{"compound": "CGe4Si7", "space_group": "P3m1", "system": "(0001) in-plane biaxial strain of -1.5%", "method": "r²SCAN", "strain perpendicular to the (0001) plane [%]": 0.576}